Calculations on Sn5Te6 (C2/m) with r2SCAN+rVV10 yield a unit-cell volume (Z = 2) of 707.1 Å³.
Calculations on Ba2SSe (P4/mmm) with PBEsol yield a unit-cell volume of 134.5 Å³ and a number of formula units Z of 1.
With r2SCAN, we obtain for V2MoAu (P4/mmm) a unit-cell volume (4 atoms) of 59.37 Å³ and a volume per atom of 14.84 Å³.
Calculations on Ba2Ag5In4 (Fmmm) with r2SCAN yield a unit-cell volume of 1162 Å³ and a number of atoms in the cell of 44.
Calculations on Mg2PaN3 (C2/m) with r2SCAN yield a unit-cell volume (Z = 4) of 303.1 Å³.
Calculations on InAuP2O6 (C2) with PBE+D3(BJ) yield a unit-cell volume of 294.3 Å³, a number of formula units Z of 2 and a volume per atom of 14.72 Å³.
With PBEsol, we obtain for ZnLaMg4 (Pmma) a unit-cell volume (12 atoms) of 283.7 Å³.
Calculations on ω-Nb (P6/mmm) with r2SCAN+rVV10 yield a unit-cell volume (3 atoms) of 55.64 Å³.